Simulation summary

Within r2SCAN meta-GGA, the Y-Ir-Ga compound Y3IrGa5 (space group P-62m, hexagonal) is found to have a principal EFG component V_zz at the Y site of -3.58 ×10²¹ V/m² and an Y quadrupolar asymmetry parameter η_Q of 0.80.